Calculated properties

Ba₂GeBiAs (P2₁/m, no. 11) / r²SCAN+rVV10 / D(EF): 0.13 per eV per atom
Nb₁₄WFe (Cmmm, no. 65) / r2SCAN meta-GGA / D(EF): 1.12 per eV per atom
Ti₃PtO (Cmcm, no. 63) / r2SCAN meta-GGA / D(EF): 0.70 per eV per atom
DyPt2Ge2 (I4/mmm) / r2SCAN meta-GGA / D(EF): 0.47 per eV per atom
ZrNiRhAl (F4̄3m, no. 216) / r2SCAN meta-GGA / D(EF): 0.22 per eV per atom
Y₆GaSe₅ (C2/m, no. 12) / r2SCAN meta-GGA / D(EF): 0.36 per eV per atom
PrGa₂Al₂ (I4/mmm, no. 139) / r2SCAN meta-GGA / D(EF): 0.41 per eV per atom
PdSnP (P2₁/c, no. 14) / r2SCAN meta-GGA / D(EF): 0.14 per eV per atom
CaZn₂Al₂ (I4/mmm, no. 139) / r2SCAN meta-GGA / D(EF): 0.34 per eV per atom
La₅B₂O₂N₄ (C2/m, no. 12) / r2SCAN meta-GGA / D(EF): 0.22 per eV per atom
Sr₄CuFe₃O₁₂ (Im3̄m, no. 229) / r²SCAN+U / D(EF): 0.33 per eV per atom
TiAg₃Au₁₂ (P4/mmm, no. 123) / r2SCAN meta-GGA / D(EF): 0.38 per eV per atom
1T-NbS2 (P-3m1) / r²SCAN+rVV10 / D(EF): 0.64 per eV per atom
BaPdAu₂ (R3̄m, no. 166) / r2SCAN meta-GGA / D(EF): 0.52 per eV per atom
Ca₂Pd₃Sb₂ (C2/m, no. 12) / r2SCAN meta-GGA / D(EF): 0.41 per eV per atom
Ni₁₆GeP₅ (P1̄, no. 2) / r2SCAN meta-GGA / D(EF): 0.46 per eV per atom
V₈Ga₂P (C2/m, no. 12) / r2SCAN meta-GGA / D(EF): 0.72 per eV per atom
Sr₃In₂GeSi (Imm2, no. 44) / r2SCAN meta-GGA / D(EF): 0.26 per eV per atom
HfAu₆In (C2/m, no. 12) / r2SCAN meta-GGA / D(EF): 0.21 per eV per atom
CaMg₃Cu₈ (R3m, no. 160) / r2SCAN meta-GGA / D(EF): 0.40 per eV per atom
Ca₅Ag₃ (I4/mcm, no. 140) / r2SCAN meta-GGA / D(EF): 0.64 per eV per atom
BaMg₂In₂ (P4/nmm, no. 129) / r2SCAN meta-GGA / D(EF): 0.53 per eV per atom
Pd4Pt4Al (I4/mmm) / r2SCAN meta-GGA / D(EF): 1.01 per eV per atom
BaPtBi₂ (Cmmm, no. 65) / r²SCAN+rVV10 / D(EF): 0.14 per eV per atom
Ta₂PdS₅ (C2/m, no. 12) / r2SCAN meta-GGA / D(EF): 0.31 per eV per atom
Ba₂AgGa₄Sn₃ (P4̄m2, no. 115) / r2SCAN meta-GGA / D(EF): 0.43 per eV per atom
CrRu6Ga5 (Immm) / r2SCAN meta-GGA / D(EF): 0.74 per eV per atom
Y₂AgSn (Amm2, no. 38) / r2SCAN meta-GGA / D(EF): 0.50 per eV per atom
Ag₆MgF₁₂ (R3̄, no. 148) / r2SCAN meta-GGA / D(EF): 0.34 per eV per atom
ordered Ca₂Mg₀.₅Zn₂.₅ (P4/mmm, no. 123) / r2SCAN meta-GGA / D(EF): 0.57 per eV per atom
Sc₂NbC₂ (C2/c, no. 15) / r2SCAN meta-GGA / D(EF): 0.35 per eV per atom
SrIrPtGa₂ (P4/nmm, no. 129) / r2SCAN meta-GGA / D(EF): 0.50 per eV per atom